Computed values

| formula | symmetry | case | functional | result |
|---|---|---|---|---|
| gamma-germanium nitride | Fd3̄m | -2.4% biaxial strain in the (110) plane | PBEsol | electron effective mass 0.35 m₀ |
| Li8Mn2Pa2O11 | P1 | - | r2SCAN+U shifted to the HSE06 gap | n(589 nm) at 3° from the a axis 1.89; refractive index at 589 nm at 35° to the c axis 1.99; refractive index at 589 nm in a direction 27° from the b axis 2.02 |